* monoclinic MnFe2AlC in C2/m, No. 12: r2SCAN meta-GGA formation energy relative to the convex hull 77 meV atom⁻¹, atomization energy per atom 4.84 eV/atom, density of states at the Fermi energy 0.32 per eV per atom, γ_band 3.75 mJ/(mol K²), mass density 5.92 g/cm3
* hexagonal Yb2Sn in P63/mmc, No. 194: r2SCAN meta-GGA phonon contribution to the entropy (T = 50 K) 33.0 J/(mol K), phonon contribution to the entropy (T = 100 K) 73.2 J/(mol K), phonon contribution to the entropy (T = 200 K) 121.5 J/(mol K), phonon contribution to the entropy (T = 298 K) 150.6 J/(mol K), phonon contribution to the entropy (T = 600 K) 202.5 J/(mol K), phonon contribution to the entropy (T = 1000 K) 240.6 J/(mol K)
* A15 Mo3Sn, -0.8% (110) biaxial strain: PBEsol+DMFT linear specific heat coefficient γ 6.432 mJ/(mol K²)
* orthorhombic Hf2Ti2CN3 in Pmmm, No. 47: PET-OMAD-S (machine-learned potential) lowest zone-center optical phonon frequency (negative if imaginary) 127.7 cm-1, directionally averaged linear coefficient of thermal expansion (CTE) at 300 K 6.501 ppm/K, thermodynamic Grüneisen parameter γ_th at 300 K 1.759, isobaric heat capacity at 300 K 150.96 J/(mol K), entropy (298.15 K) 141.60 J/(mol K)